{"formula": "BaCa3Se4", "sg": "P4/mmm", "xc": "DFT-PBEsol", "unit cell volume [Å³]": 225.3, "number of formula units Z": 1}
{"formula": "Nb3C", "sg": "C2/m", "xc": "DFT-r2SCAN", "unit cell volume (Z = 4) [Å³]": 245.3, "volume per atom [Å³]": 15.33}
{"formula": "Sn3Si4Ge7", "sg": "R3m", "xc": "PET-MAD-S 1.6 (machine-learned potential)", "conventional cell volume (hexagonal axes, 42 atoms) [Å³]": 1027}
{"formula": "ZrPb4Ge5", "sg": "I-4", "xc": "LAK", "volume of the unit cell [Å³]": 678.1, "number of atoms in the cell": 20}
{"formula": "Ta3VMn4Co8", "sg": "Pm-3m", "xc": "DFT-PBEsol", "volume of the conventional unit cell [Å³]": 197.7, "number of formula units Z": 1}
{"formula": "Mn3NiBi3", "sg": "R3m", "xc": "DFT-r2SCAN", "volume of the unit cell (hexagonal axes, 21 atoms) [Å³]": 462.8}
{"formula": "HfTe2", "sg": "P-3m1", "xc": "DFT (LDA)", "volume of the unit cell (Z = 1) [Å³]": 82.61}
{"formula": "BeAl2GeO6", "sg": "P2_1", "xc": "DFT-r2SCAN", "cell volume (20 atoms) [Å³]": 171.0, "volume per atom [Å³]": 8.550}
{"formula": "AlP", "sg": "P4_2/mnm", "xc": "r2SCAN+rVV10", "conventional cell volume [Å³]": 171.0, "number of formula units Z": 4, "volume per atom [Å³]": 21.38}
{"formula": "La4SeBr5", "sg": "C2/m", "xc": "r2SCAN+rVV10", "unit cell volume (20 atoms) [Å³]": 648.0}
{"formula": "MgCd2SeTe2", "sg": "P3m1", "xc": "DFT-PBEsol", "unit cell volume [Å³]": 189.4, "number of formula units Z": 1}
{"formula": "Hf2Ge", "sg": "I4/mcm", "xc": "DFT-PBEsol", "unit-cell volume [Å³]": 226.3, "number of formula units Z": 4}
{"formula": "TaSiCSn", "sg": "P3m1", "xc": "DFT-r2SCAN", "cell volume [Å³]": 203.4, "number of atoms in the cell": 12}
{"formula": "SrLaMgTaO6", "sg": "Pc", "xc": "r2SCAN+rVV10", "cell volume (20 atoms) [Å³]": 251.4}
{"formula": "K2Bi(CO3)(PO4)", "sg": "P2_1/m", "xc": "DFT-r2SCAN", "unit cell volume [Å³]": 411.1, "number of atoms in the cell": 24, "volume per atom [Å³]": 17.13}
{"formula": "Pt5Ga", "sg": "Cmmm", "xc": "DFT-PBEsol", "unit cell volume [Å³]": 178.0, "number of atoms in the cell": 12}
{"formula": "Mn7Co", "sg": "R-3m", "xc": "SevenNet-0 (machine-learned potential)", "unit cell volume (hexagonal axes, Z = 3) [Å³]": 264.4}
{"formula": "WMo2Te6", "sg": "P-6m2", "xc": "optB88-vdW", "conventional cell volume (Z = 1) [Å³]": 257.4}
{"formula": "half-Heusler TiPdSn", "xc": "DFT-r2SCAN", "volume of the unit cell [Å³]": 235.4, "number of formula units Z": 4, "volume per atom [Å³]": 19.62}
{"formula": "PtAsF", "sg": "P3m1", "xc": "rev-vdW-DF2", "unit-cell volume (Z = 1) [Å³]": 50.18}
{"formula": "Ti3SnO8", "sg": "P2", "xc": "DFT-r2SCAN", "unit-cell volume [Å³]": 127.8, "number of atoms in the cell": 12}
{"formula": "Mg2AsI", "sg": "R3m", "xc": "MACE-MPA-0 (machine-learned potential)", "volume of the unit cell (hexagonal axes) [Å³]": 386.3, "number of atoms in the cell": 12, "volume per atom [Å³]": 32.19}
{"formula": "ZrSi5N8", "sg": "F-43m", "xc": "DFT-PBEsol", "volume of the conventional unit cell [Å³]": 514.2, "number of atoms in the cell": 56}
{"formula": "YSc4N5", "sg": "R-3m", "xc": "PET-MAD-S 1.6 (machine-learned potential)", "unit cell volume (hexagonal axes) [Å³]": 357.4, "number of atoms in the cell": 30}